DFT results

r2SCAN+rVV10 run on Ba₂RhCu [P6₃/mmc] finished: real permittivity ε′ at 633 nm = 3.4, imaginary part of the dielectric function at 633 nm = 12
DD-RSH-CAM run on ordered W₀.₅Mo₀.₅Se₂ [P6̄m2], H interstitial finished: (+1/0) CTL above the VBM = 1.25 eV, (+1/0) CTL below the CBM = 0.17 eV, (0/-1) CTL above the VBM = 1.40 eV, (0/-1) CTL below the CBM = 0.02 eV